Within PBEsol, InSn (P4/mmm) is found to have a volume of the conventional unit cell of 52.29 Å³, a number of atoms in the cell of 2 and a volume per atom of 26.15 Å³.
Within r2SCAN+rVV10, In2Lu4Se7 (Amm2) is found to have a conventional cell volume of 725.1 Å³ and a number of formula units Z of 2.
scheelite WCaO4 was studied in r²SCAN, where its unit cell volume (24 atoms) equals 311.5 Å³.
Within rVV10, CuAlSe2 (R3m) is found to have a unit cell volume (hexagonal axes, Z = 3) of 274.4 Å³.
MgAg2Hg (I-4m2) was studied in r²SCAN, where its cell volume V (8 atoms) equals 147.8 Å³ and its volume per atom equals 18.48 Å³.
Zn3RbAs3 (Pm-3n) was studied in r2SCAN+rVV10, where its cell volume equals 332.4 Å³ and its number of atoms in the cell equals 14.
Within r²SCAN, AcRh2B2 (Fddd) is found to have a volume of the conventional unit cell of 630.0 Å³, a number of formula units Z of 8 and a volume per atom of 15.75 Å³.
Within r²SCAN, Mo2ZrO5 (P-1) is found to have a volume of the unit cell of 760.3 Å³, a number of formula units Z of 8 and a volume per atom of 11.88 Å³.
Within r²SCAN, Cu3Pt2K (P6/mmm) is found to have a cell volume V of 101.8 Å³ and a number of atoms in the cell of 6.
Zn4Zr4CdMg3 (I4mm) was studied in HSEsol, where its cell volume equals 458.7 Å³ and its number of formula units Z equals 2.
Within r²SCAN, GaBa2Si3 (R32) is found to have a unit cell volume (hexagonal axes, 36 atoms) of 944.6 Å³ and a volume per atom of 26.24 Å³.
Within PBEsol, Zn5Mg3O8 (Pm) is found to have a volume of the conventional unit cell of 189.7 Å³ and a number of formula units Z of 1.